Calculated properties

BaGeO<sub>3</sub> in P2<sub>1</sub>2<sub>1</sub>2<sub>1</sub>, orthorhombic, Cl substituting for O, Wyckoff site 4a, x = 0.24, y = 0.62, z = 0.68; r2SCAN with HSE06 band edges; ZPL energy for hole capture by the -1 charge state 3.22 eV; Franck-Condon shift d<sub>FC</sub> for capture of a hole by a center of charge -1 1.41 eV; mean phonon energy ħω for hole capture at q = -1 45 meV; classical activation energy for non-radiative capture of a hole by the defect with charge -1 0.58 eV; photoluminescence peak energy for radiative recombination of a valence-band hole with the defect in charge state -1 1.81 eV; free-to-bound emission linewidth at 300 K (hole capture in charge state -1) 0.71 eV
ZrTa2Fe3 in P4/mmm; GGA-PBEsol; net magnetization 0.32 μB per atom
VYO<sub>3</sub> in C2/c, monoclinic; r2SCAN+U; Weiss temperature 35 K
rhombohedral B<sub>13</sub>C<sub>2</sub>(01-12)/orthorhombic Ge<sub>2</sub>ON<sub>2</sub>(110) interface; r2SCAN+rVV10 with HSE06 band edges (remark: this method failed a lab check: a barrier's change between two metals on one substrate); Schottky barrier to the conduction band 0.49 eV; Schottky barrier to the valence band 3.97 eV
GaSi3C3N in Pm; r²SCAN; C 2p orbital occupancy per atom 3.8; band center ε_2p − E<sub>VBM</sub> of occupied C states -3.26 eV; N 2p orbital occupancy per atom 4.3; band center ε_2p − E<sub>VBM</sub> of occupied N states -4.39 eV
AuK<sub>8</sub>I<sub>3</sub>Br<sub>4</sub> in R-3m, rhombohedral; r2SCAN+rVV10; distance to the convex hull 25 meV atom⁻¹; cohesive energy per atom 2.98 eV atom⁻¹; mass per unit volume 3.30 g/cm^3; formation energy E<sub>f</sub> calculated with spin–orbit coupling (SOC) -1.618 eV atom⁻¹
Mg<sub>6</sub>SSe<sub>5</sub> in C2/m, monoclinic; GGA-PBEsol; mean electronic dielectric constant ε<sub>∞</sub> 6.438; n<sub>avg</sub> (long-wavelength limit, mean over directions) 2.537
Zn<sub>3</sub>AuNi in P2<sub>1</sub>/m, monoclinic; r²SCAN; unscreened intraband plasma energy 6.14 eV; minimum unscreened plasma energy over polarizations 5.09 eV; lowest plasmon energy ħω_pl 11.77 eV; −Re(ε)/Im(ε) at a wavelength of 633 nm 0.35; solar absorptance of an opaque sample 32 %; VLT (10 nm film) 22 %
PtO<sub>2</sub> in Cmce, orthorhombic; r2SCAN+rVV10; mean atoms-in-molecules (AIM) basin volume for Pt 13.3 Å³; mean atoms-in-molecules (AIM) basin volume for O 11.1 Å³
P-43m Cu3TaSe4(110) on I-42d CuGaSe2(110); r2SCAN+rVV10 with HSE06 band edges; E<sub>v</sub>(Cu<sub>3</sub>TaSe<sub>4</sub>) - E<sub>v</sub>(CuGaSe<sub>2</sub>) 0.0830 eV; E<sub>c</sub>(Cu<sub>3</sub>TaSe<sub>4</sub>) - E<sub>c</sub>(CuGaSe<sub>2</sub>) 1.11 eV
ScZrCu2 in Pm; r²SCAN; elastic modulus c<sub>11</sub> 142 GPa; elastic modulus c<sub>12</sub> 76.0 GPa; elastic modulus c<sub>13</sub> 73.2 GPa; elastic modulus c<sub>22</sub> 171 GPa; elastic modulus c<sub>23</sub> 86.9 GPa; elastic modulus c<sub>33</sub> 169 GPa
LaCu2Al2 in I4/mmm; r²SCAN; abs(C<sub>Q</sub>) for Cu 3.64 MHz; highest ν<sub>NQR</sub>(Cu) 1.82 MHz; principal component of the electric field gradient at the aluminum site -1.26 ×10²¹ V/m²; aluminum electric field gradient (EFG) asymmetry parameter 0.00; abs(C<sub>Q</sub>) for Al 4.47 MHz; highest ν<sub>NQR</sub>(Al) 1.34 MHz